Simulation summary

crystal; space group; method; single-crystal elastic constant C11 [GPa]; single-crystal elastic constant C12 [GPa]; single-crystal elastic constant C13 [GPa]; single-crystal elastic constant C22 [GPa]; single-crystal elastic constant C23 [GPa]; single-crystal elastic constant C33 [GPa]
CaPt3O6; Cmmm; r²SCAN; 363; 181; 120; 330; 138; 310